Simulation summary

We ran MS-PBEl on CsKTiF6 [P312] and found that its cell volume (Z = 1) is 212.0 Å³ and its volume per atom is 23.56 Å³. We ran PET-MAD-S 1.6+D3(BJ) (machine-learned potential) on GaAl2P3 [P3m1] and found that its volume of the conventional unit cell is 120.8 Å³, its number of atoms in the cell is 6 and its volume per atom is 20.14 Å³. When AgInTe2 [P-4m2] is calculated with PBE, the unit cell volume is 138.9 Å³ and the number of formula units Z is 1. When CaMgPd [Pnma] is calculated with r²SCAN, the cell volume V is 268.2 Å³, the number of atoms in the cell is 12 and the volume per atom is 22.35 Å³. When MoSi4C5 [P3m1] is calculated with r²SCAN, the volume of the conventional unit cell is 108.7 Å³, the number of atoms in the cell is 10 and the volume per atom is 10.87 Å³. When YCd3P3 [P6_3/mmc] is calculated with r²SCAN, the volume of the unit cell is 325.4 Å³ and the number of formula units Z is 2. We ran PET-OMAD-S (machine-learned potential) on SrCaZn4P4 [C2/m] and found that its conventional cell volume is 384.3 Å³ and its number of atoms in the cell is 20. We ran r²SCAN on LuMn3Rh4 [Im-3m] and found that its unit-cell volume is 241.4 Å³ and its number of atoms in the cell is 16.